When monoclinic Co3 Nb1 O8 (space group Cc, No. 9) is calculated with r2SCAN+U, the elastic stiffness C11 is 263 GPa, the elastic stiffness C12 is 101 GPa, the elastic stiffness C13 is 90.8 GPa, the elastic stiffness C22 is 261 GPa, the elastic stiffness C23 is 85.8 GPa and the elastic stiffness C33 is 207 GPa. When N replacing S in orthorhombic S3 Ta1 Tl1 (space group Pnma, No. 62) (4c position, (x, y, z) = (0.48, 0.25, 0.1), growth chemical potentials minimizing the defect's E_form) is calculated with r2SCAN with HSE06 band edges (remark: further charges may be stable), the formation energy E_f of the defect with charge +1 for a Fermi level at the top of the valence band is 2.51 eV, the formation energy E_f of the defect with charge 0 for a Fermi level at the top of the valence band is 2.19 eV and the formation energy E_f of the defect with charge -1 for a Fermi level at the top of the valence band is 2.25 eV. We ran r2SCAN+rVV10 on tetragonal Ge1 Hg1 Li2 Se4 (space group I-42m, No. 121) and found that its basal-plane hole effective mass is 0.93 mₑ and its effective hole mass along the crystallographic c axis is 1.0 mₑ. We ran HSE06 on γ-Pb3V2O8 and found that its theoretical E_gap is 4.31 eV. We ran r2SCAN+rVV10 on a Cu(001)/B-terminated ScB2(11−21) stack and found that its work of interfacial separation per unit area is 3.53 J/m², its work of adhesion (capped at twice the metal surface energy) is 3.53 J/m², its contact angle is 42 deg and its metal–substrate distance is 1.31 Å. When monoclinic As4 Ba2 Ga2 Mg1 (space group C2/m, No. 12) is calculated with r2SCAN+rVV10, the elastic stiffness C11 is 71.4 GPa, the elastic stiffness C12 is 21.9 GPa, the elastic stiffness C13 is 30.4 GPa, the elastic stiffness C22 is 117 GPa, the elastic stiffness C23 is 29.4 GPa and the elastic stiffness C33 is 101 GPa. When rhombohedral Br6 Ga2 Sn1 (space group R3, No. 146) is calculated with r2SCAN+rVV10, the conduction-band effective mass is 0.85 mₑ. When CsMnGe2Br8 (space group P-1) is calculated with r2SCAN+U+rVV10, the magnetic moment at the Mn site is 4.01 μ_B. When hexagonal Ge1 Mn4 N2 Zn1 (space group P-6m2, No. 187) is calculated with r2SCAN, the number of 3d electrons per manganese atom in filled states is 5.5, the band center ε_3d − E_F of occupied Mn states is -3.39 eV, the number of 3d electrons per zinc atom in filled states is 10, the band center ε_3d − E_F of occupied Zn states is -7.46 eV, the number of 4s electrons per germanium atom in filled states is 1.6 and the band center ε_4s − E_F of occupied Ge states is -9.12 eV. We ran r2SCAN+rVV10 with HSE06 band edges on I41/amd MoB(001) on Pnma Sr3SiO(010) (remark: this method failed a lab check: a barrier's change between two metals on one substrate) and found that its n-SBH is 0.95 eV and its p-SBH is -0.27 eV. We ran r2SCAN on the (112) surface of Sc3RuC4 (space group Immm) and found that its surface energy per unit area is 1.69 J/m². When orthorhombic Co2 Ni1 Pd6 (space group Fmmm, No. 69) is calculated with r2SCAN, the magnetization is 0.66 T and the Fermi-level spin polarization is -61 %. We ran r2SCAN on monoclinic F7 Ir1 Rb3 (space group Cm, No. 8) and found that its formation enthalpy is -2.46 eV/atom. We ran r2SCAN on monoclinic Ag2 F8 Pd1 (space group C2/m, No. 12) and found that its largest sphere-integrated spin magnetisation is 0.50 μ_B. We ran PBEsol on tetragonal Cd1 Cu1 Mg1 Se4 Zn1 (space group I-4, No. 82) (remark: without LO-TO splitting) and found that its maximum zone-center phonon frequency (no LO-TO splitting) is 275 1/cm. When monoclinic Mo3 Na2 O12 Zr1 (space group C2/c, No. 15) is calculated with r2SCAN, the electron density-of-states effective mass is 4.5 mₑ, the conduction band effective density of states N_c at 300 K is 2.4e+20 per cm³, the energy separation between the two lowest conduction bands is 0.17 eV, the valence-band hole effective mass is 6.4 mₑ, the hole density-of-states effective mass is 6.9 mₑ and the valence-band effective DOS at 300 K is 4.6e+20 per cm³. We ran r2SCAN on hexagonal Ag1 C3 Ti4 (space group P63/mmc, No. 194) and found that its V_zz at the Ag nucleus is -8.96 ×10²¹ V/m² and its electric field gradient asymmetry η at the silver nucleus is 0.00. When orthorhombic Ni3 Rh2 (space group Immm, No. 71) is calculated with r2SCAN, the density of states N(E) averaged over approximately E_F ± 0.2 eV is 0.964 states/eV per atom, the spin polarisation of the electronic states near the Fermi level is -62.56 % and the largest atomic spin magnetic moment is 0.955 μ_B. We ran HSE06 + spin-orbit coupling on free carriers (electrons) in orthorhombic Ca1 O3 Ti1 (space group Imma, No. 74) and found that its Seebeck coefficient S at T = 600 K and doping concentration 1e+18 cm⁻³ is -686 uV/K, its Seebeck coefficient S at T = 600 K and doping concentration 1e+19 cm⁻³ is -488 uV/K, its Seebeck coefficient S at T = 600 K and doping concentration 1e+20 cm⁻³ is -298 uV/K and its Seebeck coefficient S at T = 600 K and doping concentration 1e+21 cm⁻³ is -142 uV/K. When trigonal Mg1 Rh3 Sc2 (space group P-3m1, No. 164) is calculated with r2SCAN, the unscreened Drude plasma frequency ħω_p is 5.00 eV, the minimum Drude plasma frequency over polarization directions is 4.94 eV, the lowest plasmon energy is 10.42 eV, the Q_LSP (−ε′/ε″) at 633 nm is 0.50, the solar absorptance α_s (opaque) is 39 % and the fraction of daylight transmitted by a 10-nm-thick film is 37 %. When orthorhombic Ag2 Ca1 In4 (space group Pnma, No. 62) is calculated with r2SCAN, the ρλ product along the least favorable axis is 38.2 ×10⁻¹⁶ Ω m². When monoclinic Cu1 La2 Mn1 O8 Sr2 (space group C2/m, No. 12) is calculated with r2SCAN+U, the formation energy relative to the convex hull is 7 meV per atom and the density is 6.26 g cm⁻³. When NdRh3C (space group Pm-3m) is calculated with r2SCAN, the plasma frequency is 2.64 eV, the rms electron group velocity at E_F is 5.47 ×10⁵ m/s and the interconnect figure of merit ρλ is 45.0 ×10⁻¹⁶ Ω m². We ran r2SCAN+rVV10 on Li2H (space group Pbcn) and found that its bulk elastic modulus is 18 GPa. When Lu5Sn3O (space group I4/mcm) is calculated with r2SCAN, the elastic stiffness C11 is 135 GPa, the elastic stiffness C12 is 30.7 GPa, the elastic stiffness C13 is 54.4 GPa, the elastic stiffness C33 is 131 GPa, the elastic stiffness C44 is 62.3 GPa and the elastic stiffness C66 is 47.3 GPa. When a WB(001)/BaAgSb(10-10) stack is calculated with r2SCAN+rVV10 (remark: this method failed a lab check: work of separation), the interface separation energy is 0.93 J/m². When VSbO5 (space group C2/c) is calculated with r2SCAN+U, the density is 4.35 g cm⁻³ and the energy relative to competing phases is -34 meV per atom. When tetragonal SrAlCmO4 (space group I4mm, No. 107) is calculated with r2SCAN shifted to the HSE06 gap, the zero-frequency electronic refractive index is 1.98, the ε_inf is 3.91, the real refractive index (589 nm) is 2.01, the birefringence in the long-wavelength limit is 0.015, the double refraction for 589 nm light is 0.014 and the Abbe number is 45. When tetragonal Ir2 Mn1 Zr3 (space group P4/mmm, No. 123) is calculated with r2SCAN, the elastic stiffness C11 is 177 GPa, the elastic stiffness C12 is 144 GPa, the elastic stiffness C13 is 117 GPa, the elastic stiffness C33 is 200 GPa, the elastic stiffness C44 is 58.6 GPa and the elastic stiffness C66 is 59.6 GPa. When tetragonal Ba2 Bi1 Na1 O1 (space group P4/mmm, No. 123) is calculated with r2SCAN+rVV10, the cell volume per atom is 28.9 Å³/atom. We ran r2SCAN on Sc8IrAl2 (space group Immm) and found that its mean Bader charge on scandium atoms is 1.15 e, its mean Bader charge on iridium atoms is -3.80 e and its mean Bader charge on aluminum atoms is -2.70 e. When monoclinic Ni3 Pd1 Pt1 (space group C2/m, No. 12) is calculated with r2SCAN, the density of states at the Fermi energy is 0.92 per eV per atom.